BeCu2Br4 [I-42m] by PBEsol → unit cell volume 320.6 Å³, number of formula units Z 2, volume per atom 22.90 Å³
zincblende InP [F-43m] by PBEsol → unit cell volume (Z = 4) 202.2 Å³
CoPd2GeSb7 [P1] by PET-OMat-S (machine-learned potential) → unit cell volume (Z = 1) 256.9 Å³
Pb3MgS4 [P4/mmm] by MS-B86bl → unit cell volume 201.3 Å³, number of atoms in the cell 8
CoSb2-type IrN2 by HISS → unit cell volume (12 atoms) 106.4 Å³
Zn8Se4TeS3 [R3m] by Stillinger-Weber (force field) → unit cell volume (hexagonal axes) 1079 Å³, number of atoms in the cell 48
Ga3RhO6 [P21/m] by r2SCAN → unit cell volume (60 atoms) 645.6 Å³, volume per atom 10.76 Å³
Pb2SnS3 [P-3m1] by SevenNet-0 (machine-learned potential) → unit cell volume 158.4 Å³, number of atoms in the cell 6
Na3SI [Pm-3m] by PET-MAD-S 1.6 (machine-learned potential) → unit cell volume (Z = 1) 147.6 Å³
Cu4OSe [P-43m] by MACE-MPA-0 (machine-learned potential) → unit cell volume (Z = 1) 106.4 Å³
Al2HfVN4 [R3m] by SevenNet-l3i5 (machine-learned potential) → unit cell volume (hexagonal axes) 229.3 Å³, number of formula units Z 3
PSBr7 [C2/m] by r2SCAN+D4 → unit cell volume (Z = 4) 1392 Å³
CuAu-ordered GaSb0.5As0.5 [P-4m2] by r2SCAN → unit cell volume 102.9 Å³, number of atoms in the cell 4
PdAu2In3 [Cmmm] by r2SCAN → unit cell volume 246.5 Å³, number of formula units Z 2
Rh10HfGe5 [Pm] by r2SCAN → unit cell volume (Z = 1) 229.5 Å³
Ge2As2STe4 [R3m] by rev-vdW-DF2 → unit cell volume (hexagonal axes, Z = 3) 720.4 Å³